Computed values

bismuth vanadate (11-1) [C2/c] on a neodymium niobate (110) [C2/c] substrate | r2SCAN+rVV10 with HSE06 band edges (remark: 4f levels left out) | valence band offset ΔE<sub>v</sub> (positive if lower in NdNbO<sub>4</sub>): 0.601 eV | conduction band offset ΔE<sub>c</sub> (positive if lower in NdNbO<sub>4</sub>): -1.44 eV
thallium bismuth sulfide (10-11) [R-3m] on a tin dioxide (100) [P4<sub>2</sub>/mnm] substrate | r2SCAN+rVV10 with HSE06 band edges | valence band offset ΔE<sub>v</sub> (positive if lower in SnO<sub>2</sub>): 2.96 eV
Pnma BaI2(001) on C2/c Y2SiO5(20-1) | r2SCAN+rVV10 with HSE06 band edges | valence band offset ΔE<sub>v</sub> (positive if lower in Y<sub>2</sub>SiO<sub>5</sub>): 1.30 eV | conduction band offset ΔE<sub>c</sub> (positive if lower in Y<sub>2</sub>SiO<sub>5</sub>): -1.36 eV
Pnma YF3(010) on I4/mmm Ca4Sb2O(001) | r2SCAN+rVV10 with HSE06 band edges | valence band offset ΔE<sub>v</sub> (positive if lower in Ca<sub>4</sub>Sb<sub>2</sub>O): -6.74 eV | conduction band offset ΔE<sub>c</sub> (positive if lower in Ca<sub>4</sub>Sb<sub>2</sub>O): 2.21 eV
Bi<sub>2</sub>Te<sub>2</sub>S(0001) [R-3m] on a KPrO<sub>2</sub>(0001) [R-3m] substrate | r2SCAN+rVV10 with HSE06 band edges (remark: 4f levels left out) | valence band offset ΔE<sub>v</sub> (positive if lower in KPrO<sub>2</sub>): -0.517 eV | conduction band offset ΔE<sub>c</sub> (positive if lower in KPrO<sub>2</sub>): -5.31 eV
silica(101) [P4<sub>1</sub>2<sub>1</sub>2] on a calcium hexafluoroplatinate (01-12) [R-3] substrate | r2SCAN+rVV10 with HSE06 band edges | valence band offset ΔE<sub>v</sub> (positive if lower in CaPtF<sub>6</sub>): -0.08 eV | conduction band offset ΔE<sub>c</sub> (positive if lower in CaPtF<sub>6</sub>): 2.83 eV
zinc selenide (110) [F-43m] on a gallium arsenide (110) [F-43m] substrate | r2SCAN+rVV10 with HSE06 band edges | valence band offset ΔE<sub>v</sub> (positive if lower in GaAs): -1.01 eV | conduction band offset ΔE<sub>c</sub> (positive if lower in GaAs): 0.0216 eV [expt.: the interface of GaAs with ZnSe: valence band offset = 0.96 eV (in size, (110) face, ZnSe grown on GaAs at 300 C, XPS); the interface of ZnSe with GaAs: conduction band offset = 0.26 eV (in size, (001) face, ZnSe on GaAs(001), Zn-rich interface, photoemission)]
tin dioxide (101) [P4<sub>2</sub>/mnm] on a bismuth tantalate (010) [Pnna] substrate | r2SCAN+rVV10 with HSE06 band edges | valence band offset ΔE<sub>v</sub> (positive if lower in BiTaO<sub>4</sub>): -0.360 eV | conduction band offset ΔE<sub>c</sub> (positive if lower in BiTaO<sub>4</sub>): -1.72 eV